compound  space group  case  functional  result
chalcopyrite ZnSnN2  I-42d  temperature: 300  HSE06  BTE-predicted c-direction phonon thermal conductivity κ_ph at 300 K in HSE06 52.52 W/mK; Δκ_L/κ_L from natural to isotopically pure composition (HSE06, 300 K) 16.2 %
orthorhombic Be₂MgTe₃  Cmc2₁, No. 36  temperature: 300  HSE06  BTE-predicted c-direction phonon thermal conductivity κ_ph at 300 K in HSE06 19.06 W/mK
cubic ordered MgSe₀.₇₅S₀.₂₅  P4̄3m, No. 215  temperature: 300  HSE06  BTE-predicted c-direction phonon thermal conductivity κ_ph at 300 K in HSE06 16.60 W/mK
GeSi7O16  Cmmm  temperature: 300  HSE06  BTE-predicted c-direction phonon thermal conductivity κ_ph at 300 K in HSE06 79.64 W/mK